## V3Ni9Cu2 [No. 65]
r2SCAN meta-GGA results
remark: the magnetic order is undecided
ferromagnetic stabilization energy relative to the lowest competing magnetic order: -4 meV per magnetic atom

## PdZnAl4 [No. 141]
r2SCAN meta-GGA results
elastic stiffness C11: 149 GPa
elastic stiffness C12: 75.0 GPa
elastic stiffness C13: 76.7 GPa
elastic stiffness C33: 149 GPa
elastic stiffness C44: 59.2 GPa
elastic stiffness C66: 59.8 GPa